Computed values

[PET-OMat-S+D3(BJ) (machine-learned potential)] wurtzite GaN: conventional cell volume = 46.06 Å³, number of formula units Z = 2, volume per atom = 11.52 Å³
[LDA] MgPt2In in P4/mmm, #123: volume of the unit cell = 63.21 Å³, number of atoms in the cell = 4, volume per atom = 15.80 Å³
[rev-vdW-DF2] ordered HfS1.5Te0.5 in C2/m, #12: cell volume (24 atoms) = 579.4 Å³, volume per atom = 24.14 Å³
[r²SCANh] Y4Bi4AuRhSn6O28 in P2, #3: unit cell volume = 571.6 Å³, number of atoms in the cell = 44, volume per atom = 12.99 Å³
[r²SCAN+U] BaSrCu4V4O16 in I-42d, #122: volume of the unit cell = 1311 Å³, number of atoms in the cell = 104
[MACE-MPA-0 (machine-learned potential)] δ-Ni2Al3 in P-3m1, #164: volume of the unit cell = 69.25 Å³, number of atoms in the cell = 5, volume per atom = 13.85 Å³
[r²SCAN] ZnAl2SiN4 in I-42m, #121: volume of the conventional unit cell = 165.0 Å³, number of formula units Z = 2, volume per atom = 10.31 Å³
[PBEsol] rhombohedral Bi: cell volume (hexagonal axes) = 206.5 Å³, number of atoms in the cell = 6
[r²SCAN] SrMg6Al2 in P4/mmm, #123: unit cell volume (9 atoms) = 219.2 Å³, volume per atom = 24.35 Å³
[r²SCAN] Sr2MoH2 in Fmmm, #69: conventional cell volume (Z = 4) = 475.7 Å³, volume per atom = 23.79 Å³
[r²SCAN] Ba2SrWO6 in C2/m, #12: volume of the unit cell (20 atoms) = 316.8 Å³, volume per atom = 15.84 Å³
[PBEsol] Li4CuInSn2 in R-3m, #166: conventional cell volume (hexagonal axes) = 407.3 Å³, number of formula units Z = 3
[PET-OMat-S (machine-learned potential)] NaBiSe2 in R-3m, #166: conventional cell volume (hexagonal axes) = 331.1 Å³, number of formula units Z = 3
[r²SCAN] Ta3NbO6 in R-3, #148: volume of the unit cell (hexagonal axes) = 814.8 Å³, number of formula units Z = 6
[PBEsol] SiO2 in Pbca: conventional cell volume = 194.6 Å³, number of formula units Z = 8, volume per atom = 8.108 Å³
[r²SCAN+rVV10] TlCu3In6SiTe13 in P1, #1: volume of the unit cell = 796.1 Å³, number of atoms in the cell = 24
[r²SCAN+D3(BJ)-ATM] MgZr2In3 in P4/mmm: cell volume = 130.8 Å³, number of atoms in the cell = 6
[r²SCAN] Fe4BeB in P4/nbm, #125: unit cell volume (Z = 2) = 116.3 Å³, volume per atom = 9.690 Å³
[r²SCAN+rVV10] NaSi2N3 in Cmc21, #36: volume of the conventional unit cell = 252.0 Å³, number of formula units Z = 4
[PET-OMat-S (machine-learned potential)] Hf5TiN6 in P2/m, #10: conventional cell volume = 136.4 Å³, number of formula units Z = 1
[r²SCAN] CdHg4S5 in Imm2: conventional cell volume = 520.4 Å³, number of formula units Z = 2
[PET-MAD-S 1.6 (machine-learned potential)] YHfGe in I4/mmm, #139: unit-cell volume = 275.7 Å³, number of atoms in the cell = 12
[PBEsol] TiMnPdCd in Pmmm, #47 (remark: doubtful): volume of the unit cell (4 atoms) = 60.58 Å³
[PBEsol] CsN2 in I4/mmm, #139: unit-cell volume = 149.0 Å³, number of atoms in the cell = 6, volume per atom = 24.84 Å³